Within r2SCAN+rVV10, BaNiGa (C2/m) is found to have a barium 5d density of states at the Fermi energy per eV per barium atom of 0.40, a nickel 3d density of states at the Fermi energy per eV per nickel atom of 0.40, a gallium 4s density of states at the Fermi energy per eV per gallium atom of 0.021 and a gallium 4p density of states at the Fermi energy per eV per gallium atom of 0.41.

Cu$_4$MnTe$_4$ (I$\bar{4}$2m) was studied in r²SCAN (remark: metallic, and in good metals electrons carry most of the heat), where its K/G equals 2.70, its longitudinal acoustic velocity equals 3.61 km/s, its shear sound velocity equals 1.80 km/s, its average sound velocity equals 2.02 km/s, its Debye temp. equals 210 K and its κ$_{min}$ equals 0.49 W m⁻¹ K⁻¹.

Within r²SCAN, NdMnGeH(102) (P4/nmm) (terminated by MnH over Ge) is found to have an outward shift δz of outer Mn atoms with respect to mid-slab of -0.12 Å and an outward shift δz of outer H atoms with respect to mid-slab of 0.10 Å.

Sc$_{17}$RuMo$_3$O$_{36}$ (P1) was studied in r²SCAN, where its max. atomic moment equals 2.24 Bohr magnetons and its spontaneous magnetization equals 0.09 T.

AgBSe$_2$(01$\bar{1}$) (P$\bar{1}$) (terminated by Se over Ag, from the bulk band edges) was studied in r2SCAN+rVV10, where its surface electron affinity (EA) equals 4.0 eV.

Within r²SCAN, BaGa$_2$Si$_2$ (Pnma) is found to have a real dielectric function ε$_1$(633 nm) of 26 and a dielectric loss factor ε″ at 633 nm wavelength of 20.

CuAlTe$_2$ (Pm) was studied in HSE06 + spin-orbit coupling, where its σ/τ in the direction of maximum conductivity at zero doping and T = 600 K equals 1.5e-05 ×10¹⁸ per Ω m s, its σ/τ in the direction of maximum conductivity at zero doping and T = 900 K equals 0.0021 ×10¹⁸ per Ω m s, its undoped electrical conductivity normalised by relaxation time τ (second principal axis, 600 K) equals 1.1e-05 ×10¹⁸ per Ω m s, its undoped electrical conductivity normalised by relaxation time τ (second principal axis, 900 K) equals 0.0017 ×10¹⁸ per Ω m s, its σ$_3$/τ (undoped, 600 K) equals 7.2e-06 ×10¹⁸ per Ω m s and its σ$_3$/τ (undoped, 900 K) equals 0.0011 ×10¹⁸ per Ω m s.

Within r²SCAN, Nb2WFe (P4/mmm) is found to have a real dielectric function ε$_1$(633 nm) of 4.6 and a dielectric loss factor ε″ at 633 nm wavelength of 30.

A (010) film of Hf$_4$O (ca. 14 Å thick, outermost hafnium exchanged for titanium) was studied in r²SCAN (remark: doubtful), where its vacuum work function equals 3.3 eV.

Within r²SCAN, Y4Cu3Al (Pmm2) is found to have a per-atom electron population of the occupied Y(4d) states of 2.1, an Y 4d-band center vs. E$_F$ (occupied states) of -1.70 eV, a per-atom electron population of the occupied Cu(3d) states of 9.7, a Cu 3d-band center vs. E$_F$ (occupied states) of -3.30 eV, a per-atom electron population of the occupied Al(3p) states of 2.6 and an Al 3p-band center vs. E$_F$ (occupied states) of -1.81 eV.

The (110) surface of Co14Al (P42/mnm) was studied in r²SCAN, where its surface energy equals 2.2 J m⁻².

EuYbPd2Pb4 (Amm2) was studied in r²SCAN, where its per-atom electron population of the occupied Pb(6p) states equals 2.5 and its Pb 6p-band center vs. E$_F$ (occupied states) equals -2.65 eV.

V$_6$FeRu$_5$ (Immm) was studied in r²SCAN, where its per-atom electron population of the occupied V(3d) states equals 3.8, its V 3d-band center vs. E$_F$ (occupied states) equals -2.60 eV, its per-atom electron population of the occupied Fe(3d) states equals 6.7, its Fe 3d-band center vs. E$_F$ (occupied states) equals -2.97 eV, its per-atom electron population of the occupied Ru(4d) states equals 7.3 and its Ru 4d-band center vs. E$_F$ (occupied states) equals -3.55 eV.

LaFeGa5 (P4/mmm) was studied in HSE03 (remark: not the ground state; doubtful), where its lowest q = 0 optical phonon frequency ν$_{opt}$ (minus sign if imaginary) equals 52.05 cm^-1.

Within r2SCAN+rVV10, Rb3CrNp2S6 (C2/m) is found to have a minimum chromium–sulfur bond distance d$_{min}$ of 2.54 Å, a minimum neptunium–sulfur bond distance d$_{min}$ of 2.78 Å and a minimum rubidium–sulfur bond distance d$_{min}$ of 3.24 Å.

spinel Sn$_3$N$_4$(100) (Fd$\bar{3}$m) (terminated by a half-occupied layer of Sn over 2 N) was studied in r²SCAN, where its tensile surface stress τ averaged over in-plane directions equals 1.1 N/m.

Ho$_2$HgO$_4$ (C2/m) was studied in r²SCAN, where its average QTAIM atomic volume of Ho equals 13.0 Å^3, its average QTAIM atomic volume of Hg equals 21.8 Å^3 and its average QTAIM atomic volume of O equals 13.5 Å^3.

Within r2SCAN shifted to the HSE06 gap, CuZn$_3$W$_4$O$_{16}$ (P2) is found to have a refractive index n along [010] at λ = 589 nm of 2.10, a refractive index n for 589 nm light polarised at 5° to the c axis of 2.21 and a refractive index at 589 nm nearly normal to the bc plane of 2.25.

Within r²SCAN, Hf$_4$NiPt (I422) is found to have an average volume per atom of 19 Å³ per atom.

Within GGA-PBEsol, Ba$_3$FeSn$_2$O$_9$ (P$\bar{3}$m1) (external pressure of 5 GPa) is found to have a magnetic moment of 0.3 μ_B/atom.

F$_{i}$ in BaGeF$_6$ (R$\bar{3}$m) (at the chemical potential limit most favorable to the defect) was studied in r2SCAN with HSE06 band edges, where its formation energy (charge +1, Fermi level at VBM) equals 1.12 eV, its formation energy (charge 0, Fermi level at VBM) equals 2.39 eV and its formation energy (charge -1, Fermi level at VBM) equals 5.73 eV.

O$_{i}$ in SrGa$_2$O$_4$ (P2$_1$) (at the chemical potential limit most favorable to the defect) was studied in r2SCAN with HSE06 band edges, where its formation energy (charge +2, Fermi level at VBM) equals -0.05 eV, its formation energy (charge +1, Fermi level at VBM) equals 0.76 eV, its formation energy (charge 0, Fermi level at VBM) equals 2.15 eV, its formation energy (charge -1, Fermi level at VBM) equals 4.96 eV and its formation energy (charge -2, Fermi level at VBM) equals 7.83 eV.

Within r2SCAN+rVV10 with HSE06 band edges, InGaAs$_2$ (112) (P$\bar{4}$m2) [zincblende (110)] deposited on Bi$_2$O$_2$Se (103) (I4/mmm) is found to have a barrier height for holes going from the film to the substrate of 0.755 eV.

Within PET-OMat-S (machine-learned potential), LuNiF$_6$ (R$\bar{3}$) is found to have a lowest q = 0 optical phonon frequency ν$_{opt}$ (minus sign if imaginary) of 87.56 cm^-1.